Computed values

r2SCAN meta-GGA gives La7GeN5 (Cmcm) a unit cell volume (Z = 4) of 1097 Å³.